When Co3Ni deposited on amorphous HfO2 is calculated with r²SCAN (remark: a learned potential made the glass; this method failed a lab check: effective work function on HfO₂), the EWF is 4.31 eV.

When AlNb deposited on amorphous ZrO2 is calculated with r²SCAN (remark: a learned potential made the glass; this method failed a lab check: effective work function on HfO₂), the EWF is 3.73 eV.